Simulation summary

Within band alignment (HSE06, as a correction to r2SCAN+U), the (0001) facet of NiAsO3 (space group P-31m, No. 162) (against: GaAs) is found to have a barrier for electrons from GaAs by HSE06 of 0.96 eV, a barrier for holes from GaAs by HSE06 of 1.05 eV and a limiting barrier from GaAs by HSE06 at the most stable face of 0.96 eV.